Within PBEsol+DMFT, RuLaGe (P4/nmm) is found to have a Sommerfeld coefficient of 5.676 mJ/(mol K²).
Within PBEsol+DMFT, Pt₃NiSi₈ (Pm3̄m) is found to have a Sommerfeld coefficient of 11.48 mJ/(mol K²).
Ni₆PdAgLa₄As₈ (I4̄2m) was studied in PBEsol+DMFT, where its Sommerfeld coefficient equals 23.58 mJ/(mol K²).
Al₅Ni₂Ti (P2/m) was studied in PBEsol+DMFT, where its Sommerfeld coefficient equals 11.616 mJ/(mol K²).
BiNiRhSrSb (P4/nmm) was studied in PBEsol+DMFT, where its Sommerfeld coefficient equals 8.855 mJ/(mol K²).
Ga₂Cu₄NbSc (P4/mmm) was studied in PBEsol+DMFT, where its Sommerfeld coefficient equals 19.416 mJ/(mol K²).
Within PBEsol+DMFT, A15 triniobium aluminide (Nb3Al) is found to have a Sommerfeld coefficient of 20.936 mJ/(mol K²). In experiments on it, the Sommerfeld coefficient is 31.808 mJ/(mol K²) (solid-state reacted powder, not annealed).
Sn₂Rh₂Ca (Fmmm) was studied in PBEsol+DMFT, where its Sommerfeld coefficient equals 4.630 mJ/(mol K²).
RuRhFe2P4 (Pm) was studied in PBEsol+DMFT, where its Sommerfeld coefficient equals 12.008 mJ/(mol K²).
L12 trititanium aluminide (Ti3Al) (Pm3̄m) was studied in PBEsol+DMFT, where its Sommerfeld coefficient equals 11.980 mJ/(mol K²).
Within PBEsol+DMFT, Zn₆Ti₂Sc (P6/mmm) is found to have a Sommerfeld coefficient of 26.361 mJ/(mol K²).
Within PBEsol+DMFT, PtNbHfS₆ (P3m1) is found to have a Sommerfeld coefficient of 7.407 mJ/(mol K²).
Within PBEsol+DMFT, WTiCSi (R3m) is found to have a Sommerfeld coefficient of 7.668 mJ/(mol K²).
A (110)-oriented surface of Ga₅CoRh₄ (P4/mmm) (4.2 Å film) was studied in PBEsol+DMFT, where its Sommerfeld coefficient equals 36.99 mJ/(mol K²).
chromium tetraboride (CrB₄) (Immm) (+1.6% biaxial strain in the (001) plane) was studied in PBEsol+DMFT, where its Sommerfeld coefficient equals 1.710 mJ/(mol K²).
CuCaO₂ (Cmmm) was studied in PBEsol+DMFT, where its Sommerfeld coefficient equals 3.712 mJ/(mol K²).